Formula, Symmetry, measured, Theory, Remark, Formation energy [eV/atom]
Pd8SnP2, No. 12, -, r²SCAN, -, -0.52
ScIn3Se6, No. 146, -, WC, doubtful: it includes the strain energy of another functional's geometry, -0.76
ScCuGa2, Cmcm, -, GGA-PBEsol, -, -0.52
Y4Fe3In16, No. 123, -, r²SCAN, -, -0.29
Ga2TiO5, No. 14, -, HSE, -, -2.39
AgIn2AsSe2, No. 119, -, MS0, -, -0.36
Mg6SnO8, Fm-3m, -, r²SCAN, -, -2.69
Zr3Cu3SiGe2, No. 189, -, LDA, -, -0.64
BaRu2S4O2, No. 5, -, HSE, doubtful: it includes the strain energy of another functional's geometry, -0.83
Ni2O3, No. 12, Ni2O3 (phase not stated): formation enthalpy -489.5 kJ/mol, r2SCAN+U, -, -0.94
KLu5S8, No. 12, -, r2SCAN+rVV10, -, -2.26
ScSbO, No. 129, -, r2SCAN+rVV10, -, -2.27